We ran EAM (force field) on hexagonal TiAl2 in P63/mmc and found that its unit cell volume (Z = 4) is 193.9 Å³.

When orthorhombic SrNi5B2 in Immm is calculated with r2SCAN, the cell volume V (16 atoms) is 187.7 Å³.

We ran r2SCAN on chalcopyrite cadmium germanium arsenide in I-42d and found that its cell volume V is 404.1 Å³ and its number of atoms in the cell is 16.

We ran r2SCAN+rVV10 on triclinic CaMgMo6S8 in P1 and found that its unit cell volume (Z = 1) is 292.2 Å³ and its volume per atom is 18.26 Å³.